Simulation summary

Calculations on V_S in ordered CdSe0.5S0.5 in P3m1 with DFT-HSE06 (remark: further charges may be stable) yield a (2+/0) thermodynamic transition level above the valence band edge of 1.10 eV and a (2+/0) thermodynamic transition level below the conduction band edge of 0.63 eV.
Calculations on a (105)-oriented surface of ErMn2Si2 in I4/mmm with DFT-r2SCAN yield a workfunction of 3.70 eV.
With DFT-r2SCAN, we obtain for Sc4C2BiSb in P-6m2 an average QTAIM charge of Sc of 1.64 e, an average QTAIM charge of C of -2.27 e, an average QTAIM charge of Bi of -0.94 e and an average QTAIM charge of Sb of -1.07 e.
With r²SCAN with HSE06 band edges, we obtain for Al_C in Mg2C3 (magnesium sesquicarbide) in Pnnm (site 2a at 0 0 0) (remark: further charges may be stable) a (3+/2+) thermodynamic transition level above the valence band edge of 0.38 eV, a (3+/2+) thermodynamic transition level below the conduction band edge of 2.04 eV, a (2+/−) thermodynamic transition level above the valence band edge of 0.84 eV and a (2+/−) thermodynamic transition level below the conduction band edge of 1.58 eV.
Calculations on C13H7CdNO5 in P-1 with r²SCAN+rVV10 yield an elastic stiffness constant C11 of 51.6 GPa, an elastic stiffness constant C12 of 33.2 GPa, an elastic stiffness constant C13 of 30.6 GPa, an elastic stiffness constant C22 of 45.1 GPa, an elastic stiffness constant C23 of 36.0 GPa and an elastic stiffness constant C33 of 44.5 GPa.
Calculations on CaAlSi in Pnma with DFT-r2SCAN yield a density of 2.53 g/cc, a decomposition energy (negative if stable) of 34 meV atom⁻¹, a cohesive energy of the solid of 3.86 eV per atom and a density of states at the Fermi level of 0.33 per eV per atom.
With r²SCANh, we obtain for LiAlTe2O8 in C2/m a calculated electronic band gap of 2.99 eV.
Calculations on Sr3YIrO6 in R-3c (at 600 K) with DFT-r2SCAN yield a frequency ω at which the normalized cumulative κ_L of 100 nm grains reaches 50% of 79 cm^-1 and a frequency ω at which the normalized cumulative κ_L of 100 nm grains reaches 90% of 195 cm^-1.
With DFT-r2SCAN, we obtain for TiMnPd2 in I4/mmm a CIE L* of 78, an a* of -2, a CIE 1976 b* coordinate of 1 and a CIELAB chroma C* of 2.
Calculations on the Si_Ge–V_O center in tetragonal germania with DFT-HSE06 yield a net magnetic moment of the defect with charge +2 of 0 μ_B and a net magnetic moment of the defect with charge 0 of 0 μ_B.
Calculations on BaAg2PuCl8 in P-1 with r²SCAN+rVV10 yield an electron density-of-states effective mass of 16 m0, a conduction band effective density of states N_c at 300 K of 1.5e+21 cm^-3, an energy separation to the next conduction band of the same spin of 0.32 eV, an energy of the opposite-spin conduction band minimum above the CBM of 1.19 eV, a hole effective mass of 3.8 m0 and an effective hole mass for density of states calculations of 4.4 m0.
Calculations on V3Nb3Pt2 in R32 (on the lattice of Ta3Nb3Pt2) with DFT-PBEsol yield a calculated electronic band gap of 0.00 eV.
Calculations on Rh2AuSn in Fm-3m with DFT-r2SCAN yield a Bader volume averaged over Rh sites of 16.0 Å^3, a Bader volume averaged over Au sites of 17.2 Å^3 and a Bader volume averaged over Sn sites of 15.1 Å^3.
With DFT-r2SCAN, we obtain for Ir6Ga5Al in Immm a mean imaginary part of the interband dielectric function from 800 to 2500 nm of 24.
Calculations on a (111)-oriented surface of V6SiSb in Pm-3 (terminated by 3 V over Sb and, on the other side, terminated by Si over 3 V) with DFT-r2SCAN yield an avg. surface energy γ_s of 2.33 J/m^2 and a mean tensile surface stress averaged over in-plane directions of 0.7 N/m.
With r²SCAN-L, we obtain for Pd2Cu2Zn in I4/mmm a calculated electronic band gap of 0.00 eV.
With DFT-r2SCAN, we obtain for La8RuIrPd2 in P2/m a number of electrons in occupied 5d states per Ir atom of 7.9, a centre of gravity of the occupied Ir 5d states with respect to the Fermi energy of -2.98 eV, a number of electrons in occupied 4d states per Pd atom of 9.2 and a centre of gravity of the occupied Pd 4d states with respect to the Fermi energy of -3.70 eV.
With r²SCAN+D3(BJ), we obtain for ordered W0.75Mo0.25S0.5Se1.5 in Cm a calculated largest energy gap near the Fermi level of 1.081 eV and a calculated HOMO-LUMO energy gap ΔE_HL of 1.081 eV.
With r²SCAN+rVV10 shifted to the HSE06 gap, we obtain for C7H6BFO2 in P-1 a refractive index at 589 nm for light polarized at 29° to a of 1.50, an index of refraction at 589 nm along a principal axis tilted 31° from b of 1.86 and a n (λ = 589 nm, E at 32° to c) of 1.93.
With DFT-r2SCAN, we obtain for Sc2RuGe in P4/mmm a scandium electric field gradient (V_zz) of -3.19 ×10²¹ V/m², an electric field gradient asymmetry η at the scandium nucleus of 0.57, an absolute value of the nuclear quadrupole coupling constant of scandium of 16.9 MHz, a highest-frequency Sc NQR line of 3.51 MHz, a ruthenium electric field gradient (V_zz) of -1.23 ×10²¹ V/m² and an electric field gradient asymmetry η at the ruthenium nucleus of 0.00.
Calculations on Mg_Bi (q = 0) in Mg2Pd4AuBi in R-3m (32-atom cell) with r²SCAN+SOC yield an electronic density of states near the Fermi level (within about 0.4 eV) of 0.389 states/eV per atom.
With r²SCAN+U, we obtain for CaCoTeO6 in Cc an elastic stiffness constant C11 of 265 GPa, an elastic stiffness constant C12 of 113 GPa, an elastic stiffness constant C13 of 62.5 GPa, an elastic stiffness constant C22 of 268 GPa, an elastic stiffness constant C23 of 64.0 GPa and an elastic stiffness constant C33 of 133 GPa.
Calculations on GdNiSb in F-43m with DFT-r2SCAN (remark: without LO-TO splitting) yield a top zone-centre optical mode of 165 cm^-1.
Calculations on ZrTiNbN3 in Imm2 with DFT-HSE06 yield a calculated electronic band gap of 0.00 eV.
Calculations on AlB2-type MgB2 in P6/mmm with HSE06+D3 yield a single-crystal elastic constant C33 of 298 GPa, a single-crystal elastic constant C44 of 89.0 GPa and a single-crystal elastic constant C66 of 202 GPa.
Calculations on Hf3Ti2Ge3 in P63/mcm with DFT-r2SCAN yield a hafnium electric field gradient (V_zz) of -12.3 ×10²¹ V/m², an electric field gradient asymmetry η at the hafnium nucleus of 0.50, an absolute value of the nuclear quadrupole coupling constant of hafnium of 1002 MHz, a highest-frequency Hf NQR line of 209 MHz, a titanium electric field gradient (V_zz) of -1.06 ×10²¹ V/m² and an electric field gradient asymmetry η at the titanium nucleus of 0.00.
With DFT-r2SCAN, we obtain for CuAmSe2 in P3m1 an interband contribution to ε_2 at 0.5 eV of 8.4, an interband contribution to ε_2 at 0.75 eV of 7.0, an interband contribution to ε_2 at 1 eV of 3.6, an interband contribution to ε_2 at 1.25 eV of 7.3, an interband contribution to ε_2 at 1.5 eV of 4.8 and an interband contribution to ε_2 at 2 eV of 3.6.
Calculations on Sc8Ni2In in C2/m with DFT-r2SCAN yield a formation energy per atom of -0.27 eV per atom.
With r²SCAN+rVV10 shifted to the HSE06 gap, we obtain for Na2NpCl6 in P42/mnm a refractive index n (λ → ∞) of 1.69, an ε_inf of 2.85, a 589 nm refractive index of 1.72, a long-wavelength birefringence of 0.020, a Δn(589 nm) of 0.021 and a constringence of 35.
Calculations on RbCeIn2Br6 in R3 with r²SCAN+U shifted to the HSE06 gap yield an E_onset (direct absorption, α = 1/μm) of 4.19 eV, a calculated absorption edge offset above E_g of 0.37 eV, an E_onset (direct absorption, α = 10/μm) of 5.50 eV, an α_dir(589 nm) of 0.00 per μm and a limiting efficiency of a 0.5-micrometre-thick solar cell based on the direct absorption spectrum of 0.0 %.
With r²SCAN+rVV10, we obtain for ordered AuIn0.5Ga0.5Te2 in I-4 an elastic stiffness constant C11 of 69.3 GPa, an elastic stiffness constant C12 of 47.0 GPa, an elastic stiffness constant C13 of 47.2 GPa, an elastic stiffness constant C33 of 67.1 GPa, an elastic stiffness constant C44 of 24.1 GPa and an elastic stiffness constant C66 of 25.7 GPa.
With DFT-r2SCAN, we obtain for CrCo6Ga5 in Cmmm a G of 92.4 GPa, an E-modulus of 237 GPa, a Poisson's ratio (μ) of 0.28, a density of 8.96 g/cc, a K of 182 GPa and a universal anisotropy of 0.98.